Calculated properties

[GGA-PBEsol] Ca4Ti2Ta3N9 (P2/m): net moment = 0.00 μB per atom
[r²SCAN] Rh2MnSe6 (C2/m): net moment = 0.27 μB per atom
[r²SCAN] Hf3Mn2Ir (P4/mmm), (101) surface, 12.0 Å film: net moment = 0.38 μB per atom
[WC] CoPt2Cu3 (Pmmm), +1% equibiaxial strain in (001): net moment = 0.40 μB per atom
[rMS-RPBEl] alpha-Sr2VO4, +1% equibiaxial strain in (001): net moment = 0.14 μB per atom
[r²SCAN+rVV10] ZnGaSnSb3 (Imm2): net moment = 0.00 μB per atom
[r²SCAN+rVV10] ScSb (P63/mmc): net moment = 0.00 μB per atom
[r²SCAN] NbVCr (Imma): net moment = 0.00 μB per atom
[r²SCAN] WNi4 (R-3m), same cell size and shape as WPd4: net moment = 0.59 μB per atom
[r²SCAN] c-HfO2: net moment = 0.00 μB per atom
[r²SCAN] Os3O5(OH) (Pmn21): net moment = 0.00 μB per atom
[LDA] TiVTaS6 (P3m1): net moment = 0.08 μB per atom